First-principles data

| Crystal | Symmetry | Functional | Result |
|---|---|---|---|
| CaIrNiP2 | I-4m2 | GGA-PBEsol | unit-cell volume (Z = 2) 147.9 Å³ |
| Cl₃FRbSb | P2₁/m, #11 | r²SCAN | unit-cell volume (12 atoms) 403.4 Å³ |